Calculated properties

crystal  symmetry  system  functional  remark  result
Pd5Co  Cmmm  7.5 GPa  BLYP  -  magnetic moment 0.6 μB per atom
NiGe(001) [Pnma] on a CsS(010) [Immm] substrate  -  -  r2SCAN+rVV10 with HSE06 band edges  this method failed a lab check: a barrier's change between two metals on one substrate  Schottky barrier to the conduction band 1.53 eV; Schottky barrier to the valence band 1.17 eV
trirhenium nonachloride  R-3m  -  r2SCAN+rVV10  -  mean Bader charge on rhenium atoms 1.33 e; mean Bader charge on chlorine atoms -0.44 e
Zn3YRb2F12  R-3m  -  r²SCAN  -  electric field gradient (EFG) V_zz at zinc nuclei -3.90 ×10²¹ V/m²; EFG asymmetry parameter η at the Zn site 0.37; abs(C_Q) for Zn 11.5 MHz; position of the highest-frequency peak in the zinc NQR spectrum 3.36 MHz
CuSi23O48  P1  -  r2SCAN0  the magnetic order is undecided  magnetic moment 0.0 μB per atom
In7Co3  Im-3m  neutral V_In (4-fold site), 40-atom host supercell  r²SCAN  -  average outward displacement of the defect's nearest neighbors 0.009 angstrom; maximum host-atom displacement 0.295 angstrom
wurtzite GaN  P63mc  Al on Ga's site next to interstitial F  HSE  Al_Ga–F_i can rearrange into a lower defect  E(+1/−1) - E_VBM 0.71 eV; E_CBM - E(+1/−1) 2.49 eV
diamond cubic elemental silicon  -  Y_Si, growth conditions giving the lowest defect formation energy  r2SCAN with HSE06 band edges  -  formation energy with the Fermi level at midgap 4.06 eV
Al2GaY2  C2/m  -  r²SCAN  -  d ln μ/d ln V of the magnetic moment μ 0.36; K 74.5 GPa
BaBi3Fe3TiO12  R3  -  r2SCAN+U and HSE06  signs depend on the cell's orientation  d11 coefficient -3.0 pC/N; d14 coefficient -0.2 pC/N; d15 coefficient -133 pC/N; d22 coefficient 30.0 pC/N; d31 coefficient -4.8 pC/N; d33 coefficient -19.1 pC/N
stibnite antimony(III) sulfide  Pnma  -  r2SCAN+rVV10 and r2SCAN  -  Fröhlich α (electrons) 1.45; polaron binding energy for electrons 36 meV; polaron effective mass m*_p (electron) 0.71 m_e; hole Fröhlich coupling constant 1.41; polaronic binding energy of a hole 36 meV; polaronic hole mass 0.85 m_e
WScBaNaO6  F-43m  -  HSE  -  min. optical phonon freq. at Γ (imag. as negative) 36.73 cm^-1
GdSrLiS3  C2/m  -  r²SCAN  -  electric field gradient (EFG) V_zz at lithium nuclei -0.128 ×10²¹ V/m²; EFG asymmetry parameter η at the Li site 0.19; abs(C_Q) for Li 0.124 MHz; position of the highest-frequency peak in the lithium NQR spectrum 0.062 MHz; electric field gradient (EFG) V_zz at strontium nuclei 3.21 ×10²¹ V/m²; EFG asymmetry parameter η at the Sr site 0.13
Mo5V6Sb  Immm  -  r²SCAN  -  density of states at the Fermi level 0.60 per eV per atom
gamma-Zn8Cu5  -  -  r²SCAN  -  ε_2 at 3 eV excluding the intraband (Drude) term 17; ε_2 at 5 eV excluding the intraband (Drude) term 5.3
szomolnokite (FeSO4·H2O)  -  -  GGA-PBEsol  -  Fe spin moment 3.31 μB
PbSbTeSeI  R-3m  -  r2SCAN+rVV10  -  interlayer sliding barrier 1.17 meV Å⁻²; barrier height for layer gliding (at the higher-barrier gap where there are two) 2.52 meV Å⁻²
RuFeTaTi  F-43m  -  r2SCAN with spin–orbit coupling  -  magnetocrystalline anisotropy energy per unit volume 0.63 MJ/m³; magnetocrystalline anisotropy energy 0.23 meV per magnetic atom
Cd4Mg2Se3Te3  Cm  neutral V_Cd (site 1 of 4), 36-site supercell, all Δμ = 0 relative to the elemental phases  r²SCAN  -  formation energy E_f 3.3 eV
Pd2InAu2Sb  P-4m2  -  PET-OMAD-S (machine-learned potential)  without LO-TO splitting  ω_max(Γ) 176 cm^-1
MnAl(001) [P4/mmm]/MgAl2O4(100) [Fd-3m] interface  -  -  r2SCAN+rVV10  -  minimum interfacial distance 1.78 angstrom
TaCu2LiSeS3  Ima2  -  GGA-PBEsol  doubtful  direction-averaged hole mass m_h (harmonic mean) 0.769 m_e
C10H10F6N2PPd  P-1  -  r2SCAN+rVV10  -  formation energy -0.7 eV/atom
NbSc2UC4  P2/m  -  r²SCAN  -  N(E_F) including spin-orbit coupling 0.51 per eV per atom
Cs3Tl2NpCl9  P-3m1  -  r2SCAN+U  -  magnetic moment 0.0 μB per atom
PdSrP  P63/mmc  -  r²SCAN  -  unscreened Drude ħω_p 4.81 eV; minimum principal-axis bare plasma energy ħω_p,min 0.88 eV; lowest plasmon frequency 3.47 eV; width Δ(ħω) of the transparency band above the plasmon 0.00 eV; localized surface plasmon resonance quality factor −ε_1/ε_2 at 633 nm 0.10; solar energy absorption of an opaque layer 47 %
Ga2InF9  P321  -  r2SCAN shifted to the HSE06 gap  -  long-wavelength index of refraction 1.46; electronic contribution to the dielectric constant 2.13; refractive index n (λ = 589 nm) 1.47; long-wavelength Δn 0.011; Δn at 589 nm 0.012; constringence 86
MoWBeN4  R3m  -  HSE  -  computed electronic band gap 0.7 eV
CuAu-ordered In0.5Al0.5As  P-4m2  -  r2SCAN+rVV10  -  κ_ph,a (300 K, r2SCAN BTE) 27.00 W/mK; b-axis κ_l at T = 300 K obtained by solving the BTE with the r²SCAN functional 27.00 W/mK; lattice thermal conductivity along [001] at 300 K obtained by solving the BTE with r2SCAN force constants 20.08 W/mK; Λ at κ_cum/κ_L = 0.5 (r2SCAN phonon BTE, 300 K) 201.8 nm; isotope-pure κ_ph at T = 300 K, averaged over directions (BTE, r2SCAN) 24.75 W/mK; four-phonon contribution to the total scattering rate of heat-carrying phonons at 300 K (BTE, r2SCAN) 14.0 %
IrLaSr2O6  R-3  at T = 300 K  r²SCAN  -  phonon frequency at which cumulative κ_lat reaches 50% of the total 56 cm^-1; phonon frequency at which cumulative κ_lat reaches 90% of the total 269 cm^-1
Cu3PdHg2  P-3m1  -  rSCAN  -  density of states within about 0.4 eV of the Fermi energy 0.298 states/eV per atom
Pt4Fe3W2  C2/m  -  r²SCAN  -  ρλ figure of merit along the worst transport axis 24.8 ×10⁻¹⁶ Ω m²; transport spin polarisation -18 %